amorphous Hf77Si23 oxynitride with 29% N by r2SCAN+rVV10 (remark: a learned potential made the glass; this method failed its lab check; its conductivities tend to be low) => Allen–Feldman κ at 100 K 0.356 W/mK, Allen–Feldman κ at 150 K 0.487 W/mK, Allen–Feldman κ at 200 K 0.591 W/mK, Allen–Feldman κ at 250 K 0.668 W/mK, Allen–Feldman κ at 400 K 0.801 W/mK, Allen–Feldman κ at 500 K 0.844 W/mK